tetragonal Bi₂SF₄ (space group P4₂/mnm, no. 136) by r2SCAN meta-GGA -> K/G 2.36, longitudinal speed of sound 4.48 km s⁻¹, transverse elastic wave velocity vt 2.33 km s⁻¹, mean sound velocity vm 2.60 km s⁻¹, Debye temperature θD 316 K, minimum phonon thermal conductivity 0.84 W m⁻¹ K⁻¹
ReCO4N3H6 (space group P-1) by r2SCAN+rVV10 -> bulk elastic modulus 21 GPa
K3IrF6 (space group P21/c) by r2SCAN meta-GGA -> E_hull 13 meV per atom, atomisation energy per atom 4.01 eV atom⁻¹, ρ 4.17 g/cm^3, ΔHf (incl. SOC) -2.527 eV atom⁻¹
monoclinic C₁₂H₁₀CoN₂O₆ (space group C2/c, no. 15) by r2SCAN+rVV10 -> computed Eg 1.7 eV